DFT results

A neutral C interstitial in NiAg2Cu5 (Pmmm) (32-atom cell) was studied in r²SCAN+rVV10, where its density of electronic states g(E) within roughly 0.4 eV on either side of the Fermi level equals 0.348 states/eV per atom.
ScRhPdGa (I-4m2) was studied in r2SCAN, where its bulk modulus B equals 161 GPa.
Within r2SCAN, Ag1 Al7 Ga4 (P3̄m1, trigonal) is found to have a 4d-projected local density of states at the Fermi level per eV per silver atom of 0.057, a 4s-projected local density of states at the Fermi level per eV per gallium atom of 0.12, a 4p-projected local density of states at the Fermi level per eV per gallium atom of 0.25 and a 3p-projected local density of states at the Fermi level per eV per aluminum atom of 0.25.
Within r2SCAN, a substitutionally disordered alloy of Hf₀.₅Sc₀.₅B₂ (P6/mmm, hexagonal) is found to have a mixing enthalpy ΔH_mix of -14.1 meV/atom, an enthalpic interaction parameter of -0.169 eV per shared site, a ρ of 7.42 g/cm^3 and an excess volume relative to Vegard's law of -0.2 %.